Computed values

1. K$_2$VF$_5$ in Immm: r2SCAN+U modulus of rigidity 17.7 GPa, Young's modulus 46.6 GPa, Poisson ratio 0.31, volumetric mass density 2.82 g/cm³, bulk modulus B 37.5 GPa, universal elastic anisotropy (A$_U$) 3.1
2. Co$_2$PdSn$_4$ in R$\bar{3}$m: DFT (r2SCAN) modulus of rigidity 50.0 GPa, Young's modulus 130 GPa, Poisson ratio 0.30, volumetric mass density 8.82 g/cm³, bulk modulus B 106 GPa, universal elastic anisotropy (A$_U$) 0.61
3. Sr2Ag3Ge in Pmm2: DFT (r2SCAN) modulus of rigidity 20.2 GPa, Young's modulus 52.6 GPa, Poisson ratio 0.30, volumetric mass density 6.10 g/cm³, bulk modulus B 39.7 GPa, universal elastic anisotropy (A$_U$) 0.82
4. La$_4$ScIn$_5$ in P4/mmm: DFT (r2SCAN) modulus of rigidity 24.6 GPa, Young's modulus 64.1 GPa, Poisson ratio 0.30, volumetric mass density 6.69 g/cm³, bulk modulus B 53.5 GPa, universal elastic anisotropy (A$_U$) 2.5